{"formula": "CsSnH3", "sg": "R3m", "xc": "r2SCAN+rVV10", "magnetic moment [μB per formula unit]": 0.00}
{"formula": "Cs4Al3Cl13", "sg": "R3", "xc": "r2SCAN+rVV10", "net magnetic moment [μB/formula unit]": 0.00}
{"formula": "CaV2O6 (calcium metavanadate)", "sg": "Pbcn, #60", "xc": "r2SCAN", "total magnetic moment [μB/formula unit]": 0.00}
{"formula": "X2-Y2SiO5", "sg": "C2/c", "xc": "HSE06", "magnetic moment per formula unit [μB]": 0.00}
{"formula": "scandium aluminum oxide (Sc3AlO)", "sg": "Pm-3m, #221", "xc": "r2SCAN", "net magnetic moment [μB/formula unit]": 0.00}
{"formula": "LiCo6Bi4", "sg": "P-6m2", "xc": "WC", "remark": "another spin order may be lower", "magnetic moment per formula unit [μB]": 4.21}
{"formula": "intermetallic Pt8NiAu", "sg": "P4/m, #83", "xc": "HSE06", "remark": "doubtful; another spin order may be lower", "magnetic moment [μB per formula unit]": 4.86}
{"formula": "calcium titanium oxide (Ca2Ti3O8)", "sg": "R-3m, #166", "xc": "r2SCAN", "net magnetic moment [μB per formula unit]": 0.00}
{"formula": "Cr23C6", "sg": "Fm-3m", "xc": "r2SCAN", "remark": "the magnetic order is undecided", "total magnetic moment [μB per formula unit]": 1.70}
{"formula": "YI3 (yttrium(III) iodide)", "sg": "R-3, #148", "xc": "r2SCAN+rVV10", "net magnetisation per formula unit [μ_B]": 0.00}
{"formula": "Rb3MnGa2O10H4", "sg": "P2, #3", "xc": "r2SCAN", "total spin moment [μB/formula unit]": 0.00}
{"formula": "ZnAl12", "sg": "R-3", "xc": "r2SCAN", "total spin moment per formula unit [μB]": 0.00}
{"formula": "SrV10O15", "sg": "Cmce", "xc": "r2SCAN+U", "total spin moment [μB/formula unit]": 0.00}
{"formula": "cesium rubidium cerium chloride (Cs2RbCeCl6)", "sg": "Fm-3m, #225", "xc": "r2SCAN", "net magnetic moment [μB/formula unit]": 1.0}
{"formula": "pyrite iron disulphide", "sg": "Pa-3, #205", "xc": "PBE", "net magnetisation per formula unit [μ_B]": 0.00}
{"formula": "Ba2Sb2O5", "sg": "P21/c, #14", "xc": "r2SCAN+rVV10", "magnetic moment per formula unit [μB]": 0.00}